DFT results

Crystal, Space group, Functional, Result
Li1 Nd1 S2, C2/m, r2SCAN, unit cell volume 720.3 Å³; number of formula units Z 8
Au1 Ni2 Sn2, P3m1, r2SCAN, unit cell volume 84.55 Å³; number of formula units Z 1
CuAlO(PO4), C2/m, r2SCAN, volume of the conventional unit cell (Z = 4) 357.4 Å³
ordered LaP0.5As0.5, P4/mmm, PBEsol+D3, conventional cell volume 108.3 Å³; number of atoms in the cell 4